formula & symmetry & functional & density of states N(E) averaged over approximately E$_F$ ± 0.2 eV [states/eV per atom] \\
\hline
HfZn$_7$ & No. 225 & AM05 & 0.620 \\